First-principles data

| formula | space group | case | theory | remark | result |
|---|---|---|---|---|---|
| BeHg3SeTe3 | R3m, #160 | - | PET-OMat-S (machine-learned potential) | - | average volume per atom 32 Å3/atom |
| baddeleyite (ZrO2) | - | Cl_O center | PBE0 | the host may rearrange around Cl_O(+3) | metastable charge-state transition level (3+/2+) referenced to the VBM 1.10 eV |
| Dy2Cu3Ga | Cm | - | r²SCAN | - | elastic shear modulus 27 GPa; Young's modulus of elasticity 73 GPa |
| ZrRuIr2 | P4/mmm, #123 | - | HSE | - | theoretical band gap 0.0 eV |
| Cs3Pb2I2Br5 | I4/mmm | - | r²SCAN + SOC | - | r2SCAN band gap with spin-orbit coupling 1.32 eV |
| MnCuAuZn | F-43m, #216 | - | r²SCAN | - | density of states at the Fermi energy 0.37 per eV per atom |
| Fe2TaTe3 | P21/m, #11 | - | r²SCAN+rVV10 | - | spontaneous magnetization 0.39 T; spin polarization of the density of states at the Fermi level -49 % |
| H14B12O12 | P21/c, #14 | - | r²SCAN+rVV10 | - | mean Bader basin volume V_Bader of H 1.6 Å³; mean Bader basin volume V_Bader of B 5.5 Å³; mean Bader basin volume V_Bader of O 15.5 Å³ |
| Ti10Sb7 | P-31m | - | r²SCAN | - | bare intraband plasma frequency ħω_p 1.92 eV; smallest eigenvalue of the unscreened plasma frequency tensor 1.82 eV; lowest plasmon energy 17.79 eV; plasmonic figure of merit −ε′/ε″ at 633 nm 0.01; solar absorptance of an opaque sample 46 %; fraction of daylight transmitted by a 10-nm-thick film 32 % |
| CaYIr4 | F-43m | - | GGA-PBEsol | - | lowest optical phonon frequency at Γ (imaginary shown as negative) 72.89 cm^-1 |
| BaZn2(PO4)2 | P21/c, #14 | at 300 K | r²SCAN | - | cutoff frequency for 50% of the phonon heat transport in 100 nm grains 36 cm^-1; cutoff frequency for 90% of the phonon heat transport in 100 nm grains 105 cm^-1 |
| 1T-NbS2 | - | - | HISS | - | electronic density of states near the Fermi level (within about 0.2 eV) 0.498 states/eV per atom; average Fermi velocity 5.418 10⁵ m/s |
| Ti3InN (100) on InN (11-20) | - | - | r²SCAN+rVV10 | - | smallest cross-interface atomic separation 1.85 Å; potential step due to the interface dipole -0.79 eV |
| Ca4Po3Te | Pm-3m, #221 | - | r²SCAN | - | unit-cell edge length a 6.499 Å; mass density 5.534 g/cc; mean distance to the closest neighbouring atom 3.250 Å; shortest bond length from Ca to its first coordination sphere 3.250 Å; first-shell Ca bond distance (max.) 3.250 Å |
| TlAg2RhF6 | R-3, #148 | - | HSE | - | theoretical smallest direct gap 3.87 eV; theoretical band-gap energy (incl. SOC) 3.42 eV; theoretical minimum direct band gap with spin-orbit coupling 3.78 eV |
| ordered GeSe0.5S1.5 | Cm, #8 | conduction electrons | r²SCAN + SOC | - | S (300 K, doping 1e+18 cm⁻³) -428 μV K⁻¹; S (300 K, doping 1e+19 cm⁻³) -236 μV K⁻¹; S (300 K, doping 1e+20 cm⁻³) -82 μV K⁻¹; S (300 K, doping 1e+21 cm⁻³) -32 μV K⁻¹ |